Calculated properties

Task: estimate the r2SCAN+rVV10 result for Sr3Ca4Bi4 (space group Immm).
Answer: spontaneous magnetization 0.059 T and spin polarization P at the Fermi energy 99 %

Task: estimate the r2SCAN+rVV10 result for C32H20Cu2Mo4N4O17 (space group P-1).
Answer: spontaneous magnetization 0.028 T

Q: What does r2SCAN+U give for monoclinic Tl2GaPuBr6 (space group P21/c)?
A: The spontaneous magnetization is 0.16 T.

Task: estimate the DFT-r2SCAN result for tetragonal FeRh5Zn4 (space group P4/mmm).
Answer: spontaneous magnetization 0.41 T and spin polarization P at the Fermi energy 1 %